Crystal, Symmetry, Case, Functional, κL [W m⁻¹ K⁻¹], Isotope-pure lattice thermal conductivity (LTC) [W m⁻¹ K⁻¹], Lattice thermal conductivity κL for 100 nm grains [W m⁻¹ K⁻¹], Lattice thermal diffusivity [mm²/s], CV/V [MJ/(m³ K)], Anharmonic phonon line width in % of frequency (heat-capacity-weighted average)
MgBeS2, Cm, at 600 K, r2SCAN meta-GGA, 9.4, 9.5, 6.6, 4.4, 2.15, 1.9
sodium metaaluminate (NaAlO2), "Pna2_1, no. 33", at a temperature of 600 K, r2SCAN meta-GGA, 4.6, 4.6, 3.6, 1.5, 3.05, 3.9